Compound, Space group, Functional, Bulk modulus [GPa]
Ca4Ta2O9, P21/c, r²SCAN, 144